crystal  symmetry  theory  remark  result
Al2PSb  R-3m  BLYP  -  unit cell volume (hexagonal axes) 254.5 Å³; number of formula units Z 3
NiPt4Al5  P3m1  PET-OMat-S (machine-learned potential)  -  unit cell volume (Z = 1) 150.0 Å³
ThPaC2  I41/amd  r2SCAN meta-GGA  -  unit cell volume 286.1 Å³; number of atoms in the cell 16
YF3  Pm-3m  GGA-PBE  -  unit cell volume (4 atoms) 83.15 Å³; volume per atom 20.79 Å³
Nb7Ge  I4/mmm  GGA-PBEsol  -  unit cell volume 274.2 Å³; number of atoms in the cell 16; volume per atom 17.14 Å³
Cr4Mn5  I4/mmm  r2SCAN meta-GGA  -  unit cell volume 256.7 Å³; number of formula units Z 2
Li2NiCuO4  I-4m2  PET-OMat-S (machine-learned potential)  -  unit cell volume 138.5 Å³; number of formula units Z 2; volume per atom 8.655 Å³
TiBiSc2O6  R32  PW91  -  unit cell volume (hexagonal axes, 30 atoms) 385.4 Å³
Pb2ScBiO6  Fm-3m  WC  -  unit cell volume (Z = 4) 560.2 Å³; volume per atom 14.00 Å³
SiGe  I2_13  TM  doubtful: the cell isn't fully relaxed  unit cell volume 302.8 Å³; number of formula units Z 8
Sb2OS2  Cmc21  GGA-PBEsol  -  unit cell volume (Z = 4) 412.3 Å³
HfW3Si8  Cmmm  GGA-PBEsol  -  unit cell volume 334.0 Å³; number of atoms in the cell 24